At the r2SCAN+rVV10 level, MgZrSb2 [#44] shows a resistivity–mean free path product along the worst axis of 67.5 ×10⁻¹⁶ Ω m².